Formula & Symmetry & Method & Result \\
\hline
Fr$_{2}$Pb(NO$_{3}$)$_{2}$Cl$_{2}$ & I4$_{1}$/amd & r2SCAN meta-GGA & unit-cell volume 1104 Å³; number of formula units Z 4 \\
RuTaZr & I4mm & r2SCAN meta-GGA & unit-cell volume (6 atoms) 106.1 Å³ \\